Computed values

* ZrMoN2 (Pnma): r2SCAN average partial charge on zirconium by Bader partitioning 2.15 e, average partial charge on molybdenum by Bader partitioning 1.17 e, average partial charge on nitrogen by Bader partitioning -1.66 e